Simulation summary

Within r²SCAN, Al3Gd2(311) (Fdd2) is found to have a surface energy of 1.2 J/m².

LiCuO2 (P-1) was studied in a learned potential, on slabs that it relaxed and DFT didn't, where its mean surface energy of the equilibrium shape, from slabs that a learned potential relaxed and DFT didn't equals 0.85 J/m², its share of the equilibrium shape on its main form of face, from slabs that a learned potential relaxed and DFT didn't equals 32 %, its flatness of the equilibrium shape, from slabs that a learned potential relaxed and DFT didn't equals 1.87, its elongation of the equilibrium shape, from slabs that a learned potential relaxed and DFT didn't equals 1.66 and its sphericity of the equilibrium shape, from slabs that a learned potential relaxed and DFT didn't equals 0.76.

Within HSE, ordered MgSnP1.5As0.5 (C2) (+2.25% biaxial strain in the (001) plane, other dimensions held) is found to have a lowest optical phonon at the zone centre (negative if imaginary) of 88.64 cm⁻¹.

Within r²SCAN, Pd3As2 (Ibam) is found to have a resistivity times mean free path along worst axis of 18.6 ×10⁻¹⁶ Ω m².

Within r2SCAN+rVV10, SnAuNi (I4/mmm) (-0.75% uniaxial strain along [100]) is found to have a density of states within about 0.2 eV of the Fermi level of 0.628 states/eV per atom, an energy relative to the unstrained cell of 0.318 meV/atom and a uniaxial stress, positive in tension of -0.775 GPa.

Au14PdSb (Amm2) was studied in r²SCAN, where its plasma frequency equals 5.16 eV, its rms Fermi velocity equals 7.47 ×10⁵ m/s, its resistivity times mean free path equals 14.8 ×10⁻¹⁶ Ω m², its lowest plasma frequency equals 4.92 eV, its highest plasma frequency equals 5.37 eV and its resistivity times mean free path along best axis equals 14.0 ×10⁻¹⁶ Ω m².

Within r2SCAN+rVV10, the (110) surface of Y5Bi4Se (I4/m) (ending in YBi over Bi) is found to have a tensile surface stress averaged over directions of 1.1 N/m.

A nitrogen atom occupying an arsenic lattice site (N_As) in Ba2GeAs2 (P21/c) (site 4e at 0.24 0.6 0.66, in the growth that favours it most) was studied in r2SCAN+rVV10 with HSE06 band edges, where its formation energy with Fermi level at valence band top (charge +1) equals 2.52 eV, its formation energy with Fermi level at valence band top (charge 0) equals 1.52 eV, its formation energy with Fermi level at valence band top (charge -1) equals 2.61 eV and its formation energy with Fermi level at valence band top (charge -2) equals 3.53 eV.

RhSr2TeO6 (C2/m) was studied in r²SCAN, where its distance to the next valence band of its spin equals 0.10 eV.

La10Ru2Br15 (P-1) was studied in r2SCAN+rVV10, where its energy of formation equals -1.8 eV per atom.

Within r²SCAN, MnP-type ZrTe(110) (8.3 Å film) is found to have a density of states within about 0.2 eV of the Fermi level of 0.682 states/eV per atom.

Within HSE06+BSE, Ba2H2O2ClBr (P3m1) (on the lattice of Sr2H2O2ClBr) is found to have a binding energy of the lowest direct exciton of 0.895 eV and a refractive index at 589 nm with excitons of 1.917.

Within GGA-PBEsol, PtTi2W (P4/mmm) is found to have a bulk modulus of 217 GPa.

RaSeF6 (R-3m) was studied in r²SCAN, where its hole mass (in the ab plane) equals 4.2 m_e and its hole mass (along c) equals 1.7 m_e.

Within r²SCAN, SnZn2Cu6 (C2/m) is found to have a permittivity at 633 nm (ε1) of -16 and a permittivity at 633 nm (ε2) of 15.

Within GGA-PBEsol, Sn2Sc6C (Fm-3m) is found to have a volume of 20 Å³ per atom.